Task: estimate the revPBE result for trigonal hafnium zirconium vanadium selenide Hf₂ZrVSe₈ (space group P-3m1) (remark: another spin order may be lower).
Answer: net moment 1.11 μB/formula unit

Q: What does GGA-PBE give for CaRh2Si2 (space group I4/mmm)?
A: The net moment per formula unit is 0.00 μB.

Q: What does r²SCAN give for rhombohedral scandium tantalum carbide ScTaC (space group R-3m)?
A: The total magnetic moment per formula unit is 0.00 μB.

Q: What does r²SCAN give for tetragonal sodium strontium nickel germanide Na₃SrNiGe (space group P4/nmm)?
A: The total magnetic moment is 0.00 μB per formula unit.